r2SCAN+rVV10 shifted to the HSE06 gap run on Rb3AgPu2S6 (space group C2/m) finished: theoretical offset of the absorption onset above the band gap = 0.07 eV, direct absorption coefficient at 589 nm = 19 per μm, ideal solar cell efficiency for a 0.5 μm thick absorber with direct absorption only = 31.5 %
r2SCAN+rVV10 shifted to the HSE06 gap run on RbHgSe (space group Pmm2) finished: theoretical offset of the absorption onset above the band gap = 0.38 eV, direct-transition absorption onset at α = 10 × 10⁴ cm⁻¹ = 3.23 eV, direct absorption coefficient at 589 nm = 0.00 per μm, ideal solar cell efficiency for a 0.5 μm thick absorber with direct absorption only = 7.2 %